Computed values

Q: What does r2SCAN with HSE06 band edges give for gallium-site magnesium (MgGa) in chalcopyrite AGS in I4̄2d, #122?
A: The E(0/-1) - E_VBM is 0.11 eV and the E_CBM - E(0/-1) is 2.14 eV.